## monoclinic Y$_{6}$BiSb$_{3}$As$_{2}$ [C2/m]
HSE06 results
calculated E$_{gap}$ with SO coupling: 0.00 eV

## monoclinic Ir$_{3}$Zn$_{7}$ [C2/m]
r2SCAN results
calculated E$_{gap}$ with SO coupling: 0.00 eV

## orthorhombic AgAu$_{2}$GeSe$_{4}$ [I222]
r2SCAN+rVV10 results
calculated E$_{gap}$ with SO coupling: 0.00 eV

## rhombohedral Cu$_{3}$Sn$_{4}$ [R-3m]
r2SCAN results
calculated E$_{gap}$ with SO coupling: 0.00 eV